Computed values

Sc$_{2}$Ga$_{3}$O$_{6}$H(OH) (space group P2/m) by HSE06 hybrid DFT -> theoretical minimum direct band gap 4.77 eV, density 3.48 g/cm3
AgCr(SeO$_{3}$)$_{2}$ (space group Pna2$_{1}$) by HSE06 hybrid DFT -> theoretical minimum direct band gap 3.89 eV
niobium(V) oxytriiodide (space group C2) by GW (G₀W₀@r2SCAN) -> theoretical minimum direct band gap 2.02 eV, QP weight at the VBM 0.74, QP renormalization factor Z$_{CBM}$ 0.71, theoretical E$_{g}$ (with SOC) 1.90 eV, theoretical min. direct gap (incl. SOC) 1.95 eV
monoclinic Ag3OsI2Br6 (space group C2/m, no. 12) by HSE06 hybrid DFT -> theoretical minimum direct band gap 0.31 eV
cadmium oxyorthosilicate (space group P4/nmm) by r2SCAN meta-GGA -> theoretical minimum direct band gap 1.56 eV
AtCl$_{3}$ (space group Cmc2$_{1}$) by HSE06 hybrid DFT -> theoretical minimum direct band gap 2.32 eV, theoretical E$_{g}$ (with SOC) 2.43 eV, theoretical min. direct gap (incl. SOC) 2.50 eV
Y$_{2}$SCl$_{4}$ (space group C2/c) by r2SCAN meta-GGA -> theoretical minimum direct band gap 3.93 eV
CsErS2 (space group P63/mmc) by HSE06 hybrid DFT (remark: 4f levels left out) -> theoretical minimum direct band gap 3.82 eV